Calculated properties

Cu<sub>2</sub>AgSbTe<sub>4</sub> (C2/m) was studied in r²SCAN (remark: doubtful: the cell and its end members may not have kept one structure), where its Ag<sub>3</sub>SbTe<sub>4</sub>–Cu<sub>3</sub>SbTe<sub>4</sub> mixing energy (C2/m endmembers as reference) equals 5.750 meV atom⁻¹.